Simulation summary

- In2WO5(O2) in P4/nmm: r²SCAN+rVV10 cell volume 221.8 Å³, number of formula units Z 2
- Sr2ErPt4Ga3 in P-4m2: DFT-PBEsol unit cell volume 205.7 Å³, number of atoms in the cell 10, volume per atom 20.57 Å³
- PdAg in P-6m2: DFT-HSE06 volume of the unit cell (2 atoms) 32.38 Å³, volume per atom 16.19 Å³
- Cd2BeS2Te in P3m1: DFT-HSE06 unit cell volume (Z = 1) 147.6 Å³
- CdHgS2 in R3m: DFT-PBEsol volume of the conventional unit cell (hexagonal axes) 301.6 Å³, number of atoms in the cell 12, volume per atom 25.14 Å³
- ZrTi3O8 in Pm: SG4 conventional cell volume (12 atoms) 145.4 Å³
- MgIn2SnN4 in I-42m: DFT-HSE06 unit-cell volume (16 atoms) 234.5 Å³, volume per atom 14.66 Å³
- WPt5 in P2/m: DFT-HSE06 unit cell volume (6 atoms) 91.07 Å³
- CaBi2 in Cmcm: DFT-r2SCAN unit cell volume (Z = 4) 375.3 Å³, volume per atom 31.28 Å³
- Zn3Y in Pm-3m: HSE12 volume of the conventional unit cell 78.82 Å³, number of atoms in the cell 4
- Hf4AlC2As in P-6m2: DFT-PBEsol volume of the conventional unit cell (8 atoms) 126.9 Å³
- Hf2Ni5N in Pm: DFT-r2SCAN cell volume V 385.3 Å³, number of formula units Z 4, volume per atom 12.04 Å³